| crystal | symmetry | system | method | remark | result |
|---|---|---|---|---|---|
| Y6RuAg5 | Cmmm | - | r²SCAN | - | states at the Fermi level per eV per atom of its element (Y 4d) 0.89; states at the Fermi level per eV per atom of its element (Ru 4d) 0.53; states at the Fermi level per eV per atom of its element (Ag 4d) 0.077 |
| Y₅Ru₂In | I4/mcm | - | r²SCAN | - | quadrupole coupling size (In) 15.4 MHz; highest NQR line (In) 2.57 MHz |
| Mg₃Zr₂ | R3̄m | - | r²SCAN | - | states at the Fermi level 0.55 per eV per atom |
| AgNi₅ | Pmmm | at the lattice parameters of AgCu₅ | r²SCAN | - | lowest optical phonon at the zone centre (negative if imaginary) 85.96 cm⁻¹ |
| Al4(P2S6)3 | C2 | Cl on S's site, site 4c at 0.08 0.02 0.76 | HSE06 | - | transition level above valence band (+1/-1) 1.79 eV; transition level below conduction band (+1/-1) 1.41 eV |
| Ge8Se7S | P-1 | (001) surface, ending in 4 Ge over Se3S, from the bulk band edges | r²SCAN+rVV10 | - | surface electron affinity 3.81 eV |
| Cd₂Hg₂SeS₂Te | Pm | +2% [010] uniaxial strain | SG4 | doubtful: differences from other cells or methods may come from unequal k-meshes, smearings or other settings | lowest optical phonon at the zone centre (negative if imaginary) 17.72 cm⁻¹ |
| PrPdSn | P-62m | - | r²SCAN | - | field gradient Vzz (Sn) 9.79 ×10²¹ V/m²; field gradient's asymmetry (Sn) 0.24 |